Sr4Au3In (#25); r2SCAN meta-GGA; hull distance: 41 meV per atom; E_coh per atom: 3.20 eV atom⁻¹; DOS at EF: 0.62 per eV per atom; γ_bare: 11.76 mJ/(mol K²); calculated density: 7.09 g/cm3; formation energy per atom including spin-orbit coupling: -0.718 eV atom⁻¹
Mg7Ga2Al2 (P-1); r2SCAN meta-GGA; hull distance: 84 meV per atom; E_coh per atom: 2.27 eV atom⁻¹; DOS at EF: 0.34 per eV per atom; γ_bare: 8.8 mJ/(mol K²); calculated density: 2.65 g/cm3
Y12Ru3In2 (#139); r2SCAN meta-GGA; hull distance: 8 meV per atom; E_coh per atom: 4.68 eV atom⁻¹; DOS at EF: 0.78 per eV per atom; γ_bare: 31.3 mJ/(mol K²); calculated density: 5.68 g/cm3
Ca3Ag5 (#189); r2SCAN meta-GGA; hull distance: 27 meV per atom; E_coh per atom: 2.83 eV atom⁻¹; DOS at EF: 0.34 per eV per atom; γ_bare: 6.48 mJ/(mol K²); calculated density: 5.73 g/cm3
Mg3Ag6Ga2 (#12); r2SCAN meta-GGA; hull distance: 70 meV per atom; E_coh per atom: 2.61 eV atom⁻¹; DOS at EF: 0.24 per eV per atom; γ_bare: 6.3 mJ/(mol K²); calculated density: 7.18 g/cm3
Y3Pt4Ge2 (C2/m); r2SCAN meta-GGA; hull distance: 31 meV per atom; E_coh per atom: 5.96 eV atom⁻¹; DOS at EF: 0.43 per eV per atom; γ_bare: 9.09 mJ/(mol K²); calculated density: 11.11 g/cm3; formation energy per atom including spin-orbit coupling: -1.178 eV atom⁻¹
Sc12Co6Ge (#204); r2SCAN meta-GGA; hull distance: 63 meV per atom; E_coh per atom: 4.49 eV atom⁻¹; DOS at EF: 0.41 per eV per atom; γ_bare: 18.4 mJ/(mol K²); calculated density: 4.53 g/cm3
NiCrTe4 (#12); r2SCAN+rVV10; hull distance: 37 meV per atom; E_coh per atom: 3.39 eV atom⁻¹; DOS at EF: 0.37 per eV per atom; γ_bare: 5.22 mJ/(mol K²); calculated density: 6.93 g/cm3; formation energy per atom including spin-orbit coupling: -0.281 eV atom⁻¹
Ba2PdSn2 (#12); r2SCAN meta-GGA; hull distance: 81 meV per atom; E_coh per atom: 3.70 eV atom⁻¹; DOS at EF: 0.35 per eV per atom; γ_bare: 4.15 mJ/(mol K²); calculated density: 6.22 g/cm3; formation energy per atom including spin-orbit coupling: -0.756 eV atom⁻¹
ScZr2Ag6 (#166); r2SCAN meta-GGA; hull distance: 84 meV per atom; E_coh per atom: 3.70 eV atom⁻¹; DOS at EF: 0.79 per eV per atom; γ_bare: 16.83 mJ/(mol K²); calculated density: 8.59 g/cm3
Zr2Rh4Pt2B (I4/mmm); r2SCAN meta-GGA; hull distance: 0.0 meV per atom; E_coh per atom: 6.59 eV atom⁻¹; DOS at EF: 0.55 per eV per atom; γ_bare: 11.70 mJ/(mol K²); calculated density: 12.52 g/cm3; formation energy per atom including spin-orbit coupling: -0.948 eV atom⁻¹
Ti2Rh5ZnB2 (#127); r2SCAN meta-GGA; hull distance: 11 meV per atom; E_coh per atom: 5.80 eV atom⁻¹; DOS at EF: 0.24 per eV per atom; γ_bare: 5.6 mJ/(mol K²); calculated density: 9.28 g/cm3